Simulation summary

Formula, Space group, System, Theory, Remark, Result
YNiSb(100) deposited on Cu₂CdSiTe₄(001), -, -, r2SCAN+rVV10 with HSE06 band edges, -, valence band discontinuity ΔE_v (positive if higher in YNiSb) 0.832 eV; conduction band discontinuity ΔE_c (positive if higher in YNiSb) 0.0930 eV
Si(111)–Yb₃Ge₅ interface, -, -, r2SCAN, -, interfacial energy per unit area (γ_int) 0.12 J/m2
Fe13Co2, C2/m, -, EAM (force field), -, min. optical phonon freq. at Γ (imag. as negative) 118.1 cm-1
NbAuAl, "I4mm, No. 107", -, r2SCAN, -, average volume of niobium atoms by Bader partitioning 17.1 Å3; average volume of gold atoms by Bader partitioning 22.6 Å3; average volume of aluminum atoms by Bader partitioning 10.0 Å3
MnCoNiCd, "F4̄3m, No. 216", -, r2SCAN, -, mean density of states in a window of roughly ±0.2 eV centred on E_F 0.754 states/eV per atom; avg. Fermi velocity v_F 3.787 10⁵ m/s; spin polarization around the Fermi energy -51.28 %; maximum site-projected spin moment 3.732 Bohr magnetons
CaO₂(001) on top of Mg₂Si(111), -, -, r2SCAN+rVV10, -, W_sep 5.34 J/m2; shortest interfacial contact distance 1.67 Å; potential step due to the interface dipole -0.53 eV
Ba₂PtCuZn₆, "R3̄m, No. 166", -, r2SCAN, -, average Ba Bader charge 1.21 e; average Pt Bader charge -1.37 e; average Cu Bader charge -0.58 e; average Zn Bader charge -0.08 e
BeHgSn₂As₄, "I4̄2m, No. 121", -, PBEsol, -, min. optical phonon freq. at Γ (imag. as negative) 43.00 cm-1
Hf₃BN₅, "Pbam, No. 55", -, r2SCAN, -, D_calc 9.91 g cm⁻³; signed distance to the hull of all other phases (positive above) 80 meV atom⁻¹; cohesive energy per atom 7.15 eV per atom
RhGeSbO₆, "P3̄1c, No. 163", -, r2SCAN, -, Frohlich constant for electrons 1.28; polaron binding energy for electrons 105 meV; effective mass of the electron polaron 1.5 mₑ; hole Fröhlich coupling constant 1.69; polaron binding energy E_p (holes) 139 meV; m_pol (holes) 3.5 mₑ
TiIr₆Rh, "Fm3̄m, No. 225", "substitutional cobalt impurity at the rhodium site, 1/4 substitution", r2SCAN+rVV10, doubtful, energy of substitution 0.36 eV
ordered BeGe₀.₅Si₀.₅N₂, "I4̄, No. 82", -, r2SCAN, -, Frohlich constant for electrons 0.707; polaron binding energy for electrons 82 meV; effective mass of the electron polaron 0.45 mₑ; hole Fröhlich coupling constant 1.27; polaron binding energy E_p (holes) 150 meV
MoO₃, "Pna2₁, No. 33", -, r2SCAN, -, single-axis r.m.s. amplitude of vibration of O at 0 K 6.1 pm; single-axis r.m.s. amplitude of vibration of O at 300 K 10.4 pm; single-axis r.m.s. amplitude of vibration of Mo at 0 K 3.3 pm; single-axis r.m.s. amplitude of vibration of Mo at 300 K 7.2 pm
Bi14O20(SeO4), P1, -, r2SCAN, -, atomic volume 16.9 Å3/atom
LiAg₃, "Pm3̄m, No. 221", -, HSE06, -, min. optical phonon freq. at Γ (imag. as negative) 102.2 cm-1
C6H12Cl2GeSe2, Cmc21, holes, HSE06 with spin–orbit coupling, -, Seebeck coefficient at 900 K and a carrier concentration of 1e+18 cm⁻³ 730 μV K⁻¹; Seebeck coefficient at 900 K and a carrier concentration of 1e+19 cm⁻³ 532 μV K⁻¹; Seebeck coefficient at 900 K and a carrier concentration of 1e+20 cm⁻³ 332 μV K⁻¹; Seebeck coefficient at 900 K and a carrier concentration of 1e+21 cm⁻³ 124 μV K⁻¹
RbZn₄(BO₃)₃, "P2/c, No. 13", electron carriers, r2SCAN with spin–orbit coupling, -, Seebeck coefficient at 600 K and a carrier concentration of 1e+18 cm⁻³ -488 μV K⁻¹; Seebeck coefficient at 600 K and a carrier concentration of 1e+19 cm⁻³ -292 μV K⁻¹; Seebeck coefficient at 600 K and a carrier concentration of 1e+20 cm⁻³ -120 μV K⁻¹
ordered Mg₀.₂₅Zn₀.₇₅O, "Pmn2₁, No. 31", hole self-trapping, r2SCAN, no self-trapped carrier was found, trapping energy 0.00 eV
Ba₆Ag₃Au, "P2₁/m, No. 11", -, r2SCAN, -, net μ_spin (SOC) 0.58 μB per formula unit
A15 Mo₃Ir, -, -, LDA, -, atomic volume 14.9 Å3/atom
Sr₃WO₆, "C2/m, No. 12", electron carriers, HSE06 with spin–orbit coupling, -, Seebeck coefficient at 600 K and a carrier concentration of 1e+18 cm⁻³ -664 μV K⁻¹; Seebeck coefficient at 600 K and a carrier concentration of 1e+19 cm⁻³ -467 μV K⁻¹; Seebeck coefficient at 600 K and a carrier concentration of 1e+20 cm⁻³ -280 μV K⁻¹; Seebeck coefficient at 600 K and a carrier concentration of 1e+21 cm⁻³ -132 μV K⁻¹
W₂ZrMoS₈, "P3m1, No. 156", same cell size and shape as W₂TiMoS₈, LDA, -, mean density of states in a window of roughly ±0.4 eV centred on E_F 0.140 states/eV per atom
Mn₂As, "P4/nmm, No. 129", -, r2SCAN, -, occupation n_3d per Mn atom 5.6; centre of gravity of the occupied Mn 3d states with respect to the Fermi energy -3.21 eV; occupation n_4s per As atom 1.7; centre of gravity of the occupied As 4s states with respect to the Fermi energy -12.25 eV; occupation n_4p per As atom 4.3; centre of gravity of the occupied As 4p states with respect to the Fermi energy -4.35 eV
YZrF₇, "P2₁, No. 4", -, r2SCAN, -, elastic stiffness C44 26.8 GPa; elastic stiffness C55 23.7 GPa; elastic stiffness C66 77.9 GPa; elastic stiffness C15 6.2 GPa; elastic stiffness C25 12.5 GPa; elastic stiffness C35 -6.7 GPa